DFT results

Crystal & Space group & Theory & Result \\
\hline
La$_5$P$_4$Sb & Immm, No. 71 & PET-OMat-S (machine-learned potential) & unit cell volume (20 atoms) 582.5 Å³; volume per atom 29.12 Å³ \\
Sc$_2$Mn$_2$Fe$_2$O$_9$ & P2$_1$/c, No. 14 & PBE+U & cell volume 361.8 Å³; number of formula units Z 2 \\
NaCdF$_3$ & Pm$\bar{3}$m, No. 221 & DFT-r2SCAN & volume of the conventional unit cell 83.40 Å³; number of formula units Z 1 \\
AlB2-type HfB2 & P6/mmm & DFT-PBE & unit cell volume (Z = 1) 29.90 Å³ \\
AlIn3N4 & P-43m & r2SCAN+D4 & cell volume V 112.2 Å³; number of formula units Z 1 \\
Hf$_3$GeSn$_2$ & P3m1, No. 156 & DFT-PBEsol & cell volume V (12 atoms) 324.7 Å³ \\
RbPd$_4$As$_2$ & R$\bar{3}$m, No. 166 & DFT-r2SCAN & volume of the unit cell (hexagonal axes) 439.3 Å³; number of atoms in the cell 21; volume per atom 20.92 Å³ \\
NiTa$_2$Cl$_{12}$ & P$\bar{1}$, No. 2 & r2SCAN+rVV10 & volume of the conventional unit cell (Z = 1) 350.3 Å³ \\
FeAu2F8 & P21/c & r2SCAN+U & conventional cell volume (Z = 2) 314.4 Å³; volume per atom 14.29 Å³ \\
Li8HgSn11Br32 & C2/m & HSEsol & unit cell volume 3246 Å³; number of atoms in the cell 104 \\
GeSb$_2$Te$_4$ & I$\bar{4}$m2, No. 119 & DFT (LDA) & cell volume V 422.6 Å³; number of formula units Z 2 \\
CsLuInF$_7$ & Amm2, No. 38 & DFT-HSE06 & volume of the conventional unit cell 332.2 Å³; number of atoms in the cell 20 \\
Rb$_2$Bi$_2$S$_3$F$_2$ & C2/m, No. 12 & r2SCAN+rVV10 & volume of the conventional unit cell 445.3 Å³; number of formula units Z 2 \\
BAl$_3$P$_2$As$_2$ & Pmm2, No. 25 & DFT-PBEsol & unit cell volume 154.0 Å³; number of atoms in the cell 8 \\
WCoB & P$\bar{6}$2m, No. 189 & DFT-r2SCAN & unit cell volume 91.80 Å³; number of formula units Z 3; volume per atom 10.20 Å³ \\
Zn$_{15}$PbSn$_8$Si$_8$As$_{32}$ & P$\bar{4}$, No. 81 & r2SCANh & volume of the conventional unit cell 1517 Å³; number of formula units Z 1 \\
AcRh & Pm-3m & DFT-PBE & conventional cell volume 51.38 Å³; number of formula units Z 1 \\
GdPtGe & Pnma, No. 62 & DFT-r2SCAN & cell volume (Z = 4) 237.4 Å³ \\
Tl$_2$HfCl$_4$IBr & Cm, No. 8 & DFT-PBEsol & cell volume 542.7 Å³; number of atoms in the cell 18 \\
chalcopyrite CdSnAs2 & I-42d & AM05 & volume of the conventional unit cell (Z = 4) 450.6 Å³ \\
Bi$_{10}$Se$_3$ & R$\bar{3}$m, No. 166 & r2SCAN+rVV10 & unit-cell volume (hexagonal axes, Z = 3) 1281 Å³ \\
La$_3$CoAg & Pnma, No. 62 & DFT-r2SCAN & unit cell volume 567.0 Å³; number of formula units Z 4; volume per atom 28.35 Å³ \\
B4 MgS & - & MACE-MPA-0 (machine-learned potential) & cell volume 92.77 Å³; number of formula units Z 2 \\
AlThSbO6 & P312 & DFT-HSE06 & volume of the conventional unit cell 112.3 Å³; number of atoms in the cell 9 \\